Calculations on TaBF8 in P21 with r2SCAN+rVV10 yield a calculated min. direct gap of 6.34 eV.

With HSE06, we obtain for Rb2CeCl8 in C2/m a calculated min. direct gap of 2.91 eV and a calculated band gap in the presence of spin-orbit coupling of 2.82 eV.